Computed values

Calculations on AlInSr<sub>3</sub>Si<sub>2</sub> (No. 44) with r2SCAN yield a unit cell volume (14 atoms) of 406.1 Å³ and a volume per atom of 29.01 Å³.
With r2SCAN+D4, we obtain for lithium dihydrogen arsenate (No. 33) a volume of the unit cell (Z = 4) of 354.2 Å³.
Calculations on Au2AgCu (Immm) with SevenNet-0 (machine-learned potential) yield a volume of the unit cell of 132.6 Å³ and a number of formula units Z of 2.
With PBEsol, we obtain for Li<sub>3</sub>OI (No. 221) a unit cell volume of 69.10 Å³ and a number of atoms in the cell of 5.
Calculations on MoTi<sub>5</sub>Si<sub>4</sub> (No. 83) with PBEsol yield a volume of the conventional unit cell of 146.1 Å³ and a number of formula units Z of 1.
Calculations on Y3AlO6 (Cm) with PBE yield a volume of the conventional unit cell (20 atoms) of 268.1 Å³.
With r2SCAN, we obtain for LaV2Ge2 (I4/mmm) a conventional cell volume of 193.9 Å³ and a number of atoms in the cell of 10.
Calculations on YSc2N3 (C2/c) with PBEsol yield a unit cell volume of 294.2 Å³ and a number of atoms in the cell of 24.
With EAM (force field), we obtain for Ag<sub>2</sub>Pt (No. 139) a cell volume V of 95.44 Å³, a number of atoms in the cell of 6 and a volume per atom of 15.91 Å³.
Calculations on Ru<sub>6</sub>Nb<sub>2</sub>B (No. 225) with r2SCAN+SOC yield a conventional cell volume of 493.5 Å³ and a number of atoms in the cell of 36.
With PBE, we obtain for Al<sub>2</sub>CuRu (No. 123) a unit-cell volume of 53.92 Å³ and a number of atoms in the cell of 4.
Calculations on W<sub>3</sub>NbO<sub>8</sub> (No. 47) with PBEsol yield a unit cell volume (Z = 1) of 133.3 Å³.
Calculations on SnZrSe<sub>4</sub> (No. 10) with vdW-DF-C09 yield a cell volume of 153.3 Å³ and a number of atoms in the cell of 6.
Calculations on NiTi2 (Fm-3m) with RPBE yield a conventional cell volume (12 atoms) of 205.4 Å³.
Calculations on NiGa7Si8O28 (P1) with r2SCAN yield a unit-cell volume of 482.7 Å³ and a number of atoms in the cell of 44.
Calculations on Al<sub>9</sub>Be<sub>3</sub>C<sub>3</sub>N<sub>7</sub> (No. 160) with r2SCAN+rVV10 yield a unit cell volume (hexagonal axes, Z = 3) of 648.1 Å³.
With PBEsol, we obtain for Ni<sub>2</sub>Rh<sub>3</sub> (No. 12) a volume of the conventional unit cell (Z = 2) of 123.3 Å³.
Calculations on Zr4W (I4/m) with PET-OMat-S (machine-learned potential) yield a conventional cell volume (10 atoms) of 216.5 Å³.
Calculations on Al<sub>16</sub>Ir<sub>7</sub>Sc<sub>6</sub> (No. 225) with r2SCAN yield a cell volume V (Z = 4) of 1864 Å³.
Calculations on Pt<sub>15</sub>IrTi<sub>16</sub>Ge<sub>16</sub> (No. 217) with r2SCAN yield a unit cell volume (Z = 2) of 1682 Å³ and a volume per atom of 17.52 Å³.
With SevenNet-l3i5 (machine-learned potential), we obtain for La2Mn3ZnSn4 (P-4m2) (remark: not the ground state) a cell volume (10 atoms) of 235.2 Å³.
Calculations on Na<sub>3</sub>Ge<sub>2</sub>Br<sub>7</sub> (No. 12) with r2SCAN+rVV10 yield a conventional cell volume of 683.8 Å³, a number of formula units Z of 2 and a volume per atom of 28.49 Å³.
Calculations on FePt2Cu2 (C2/m) with r2SCAN yield a conventional cell volume of 133.3 Å³, a number of atoms in the cell of 10 and a volume per atom of 13.33 Å³.
Calculations on ScSb<sub>3</sub>SeTe<sub>5</sub> (No. 160) with vdW-DF2 yield a unit cell volume (hexagonal axes) of 1066 Å³ and a number of atoms in the cell of 30.
Calculations on IrCo4Pt (C2) with PBEsol yield a cell volume V of 143.8 Å³ and a number of formula units Z of 2.
Calculations on Rh<sub>2</sub>LaB<sub>2</sub>O (No. 139) with r2SCAN yield a cell volume of 152.1 Å³ and a number of atoms in the cell of 12.
Calculations on Ga<sub>2</sub>NiLi (No. 123) with r2SCAN+rVV10 yield a volume of the conventional unit cell of 50.80 Å³ and a number of atoms in the cell of 4.
With PBEsol, we obtain for Hf<sub>2</sub>SC MAX phase a unit cell volume of 116.4 Å³, a number of atoms in the cell of 8 and a volume per atom of 14.55 Å³.
Calculations on Ge<sub>3</sub>SiO<sub>8</sub> (No. 5) with MACE-MPA-0 (machine-learned potential) yield a cell volume V (24 atoms) of 382.3 Å³.
With r2SCAN, we obtain for BaCdSb2 (P4/nmm) a conventional cell volume of 260.4 Å³, a number of atoms in the cell of 8 and a volume per atom of 32.54 Å³.
Calculations on V<sub>2</sub>OSe<sub>2</sub> (No. 139) with r2SCAN yield a unit cell volume of 192.1 Å³ and a number of formula units Z of 2.
With EAM (force field), we obtain for hcp elemental sodium a volume of the unit cell of 86.44 Å³ and a number of atoms in the cell of 2.